| crystal | case | theory | total energy per atom referenced to zero strain [meV atom⁻¹] | average in-plane stress (σxx + σyy)/2 (tensile > 0) [GPa] |
|---|---|---|---|---|
| CrB-type nickel monoboride | +3% biaxial strain in the (001) plane, other dimensions held | PET-MAD-S 1.6 (machine-learned potential) | 24.25 | 15.37 |